Calculated properties

Crystal & Symmetry & System & Functional & Remark & Result & measured \\
\hline
F5 Mn3 O1 & C2/m & - & r2SCAN+U shifted to the HSE06 gap & - & calculated onset above band gap 0.30 eV; onset of direct absorption at 10 per μm 1.83 eV; efficiency of an ideal solar cell 0.5 μm thick by direct absorption 21.5 % & - \\
S3 Se1 Sn3 & P2$_{1}$/m & n-type carriers & r2SCAN + spin-orbit coupling & The undoped crystal's own electrons and holes change the coefficient by 10 μV/K or more up to 10¹⁹ per cm³ at 300 K, up to 10²⁰ at 600 K and up to 10²⁰ at 900 K, and the second set's often at heavier doping and lower temperature too. Those values, of which some even have their sign reversed, hang on the overlap, and on giving electrons and holes the same relaxation time. r2SCAN can close a real gap. HSE06 gives these bands a gap of 0.20 eV & highest power factor over relaxation time (300 K) 16 ×10¹⁰ W/(m K² s); highest power factor over relaxation time (600 K) 32 ×10¹⁰ W/(m K² s); highest power factor over relaxation time (900 K) 39 ×10¹⁰ W/(m K² s) & - \\
Nb3InB2 & P63/mmc & - & r2SCAN & - & absorption of a small sphere in water (400 to 700 nm) 11 μm²/μm³; absorption of a small sphere in water (700 to 1350 nm) 4.5 μm²/μm³ & - \\
Cu3 Pt2 Zn1 & P2$_{1}$/m & - & r2SCAN & - & interband ε2 (0.5 eV) 79; interband ε2 (0.75 eV) 37; interband ε2 (1 eV) 31; interband ε2 (1.25 eV) 26; interband ε2 (1.5 eV) 23; interband ε2 (2 eV) 15 & - \\
KMgH$_{9}$C$_{2}$O$_{10}$ & P-1 & - & r2SCAN & has imaginary modes & electronic permittivity 2.29; refractive index 1.51; birefringence 0.126; reflectance below the gap 0.042; electronic polarisability 14.9 Å³ per formula unit; highest polar longitudinal frequency 3573 cm-1 & refractive index 1.542 (triclinic, at 589 nm, greatest principal value) \\
Se4 Tm2 Yb1 & Pnma & - & r2SCAN+rVV10 & - & states at the Fermi level 0.34 per eV per atom & - \\
Au7 Rb3 & Cmmm & - & r2SCAN & - & states at the Fermi level per eV per atom of its element (Au 5d) 0.056 & - \\
F12 K2 O1 Zr3 & R-3m & - & r2SCAN & - & hole mass (in the ab plane) 31 m_e & - \\
As1 Bi2 Te2 Tl1 & P-3m1 & - & r2SCAN+rVV10 & - & shear modulus 28 GPa; Young's modulus 69 GPa & - \\
Ag7 Al7 Te32 Tl2 Zn16 & Cmm2 & NM calculation & HSEsol & - & formation energy -0.5 eV per atom & - \\
Rh1 Sc5 Zn4 & P4/mmm & - & r2SCAN & - & nearest neighbours (Sc–Rh) 2.80 Å; nearest neighbours (Sc–Zn) 2.87 Å & - \\
C$_{7}$H$_{6}$N$_{4}$Se$_{3}$ & P-1 & - & r2SCAN+D4 & doubtful & hole mass (harmonic mean over directions) 4.272 m_e & - \\